First-principles data

| compound | symmetry | theory | result |
|---|---|---|---|
| Cr2CuS4 | P2/m | PBE | volume of the conventional unit cell (Z = 1) 126.5 Å³ |
| SbCl5 | P63/mmc | PET-OMAD-S+D3(BJ) (machine-learned potential) | volume of the conventional unit cell 344.4 Å³; number of atoms in the cell 12; volume per atom 28.70 Å³ |